SnSi11 [Pm], neutral Si vacancy (site 8 of 11), 24-atom cell by AK13 (remark: doubtful) -> net magnetic moment of the simulation cell (spin only) 0.439 μ_B, maximum site-projected spin moment 0.238 μ_B
La8Si5Sb [I-4] by r²SCAN -> elastic constant C11 97.6 GPa, elastic constant C12 28.6 GPa, elastic constant C13 29.0 GPa, elastic constant C33 105 GPa, elastic constant C44 26.2 GPa, elastic constant C66 24.9 GPa
MgSi2B12 [Pnma] by r²SCAN -> b-axis hole effective mass 0.79 mₑ, m_h* along a 1.7 mₑ, hole effective mass along the c axis 7.0 mₑ
NiPd3As8 [R-3, rhombohedral] by r²SCAN -> V/N 17.7 Å³ per atom